Calculated properties

1. Ba5Sr2Ca2 [P-3m1, No. 164]: DFT-r2SCAN cohesive energy per atom 1.99 eV atom⁻¹, density ρ 3.05 g/cm³
2. Fe3Se4 [C2/m]: DFT-r2SCAN Fe 3d electron count per atom (filled states) 6.5, mean energy of the filled iron 3d states measured from the Fermi level -3.26 eV, Se 4p electron count per atom (filled states) 4.6, mean energy of the filled selenium 4p states measured from the Fermi level -3.47 eV
3. Cs2H2SSe [Pm, No. 6]: DFT-HSE06 computed E_g 3.93 eV
4. CdI2-type HfS2, Hf vacancy (V_Hf), in the growth limit that most favours this defect: r²SCAN+rVV10 with HSE06 band edges E_form at the VBM (q = +2) 2.61 eV, E_form at the VBM (q = +1) 2.98 eV, E_form at the VBM (q = 0) 3.09 eV, E_form at the VBM (q = -1) 4.39 eV, E_form at the VBM (q = -2) 5.28 eV, E_form at the VBM (q = -3) 7.23 eV